{"formula": "Pt6Zn5Si", "sg": "Immm", "xc": "r2SCAN", "E_form [eV/atom]": -0.62}
{"formula": "Sn6Cd3Ca2", "sg": "Cmcm", "xc": "r2SCAN", "magnetic moment [μB per atom]": 0.00}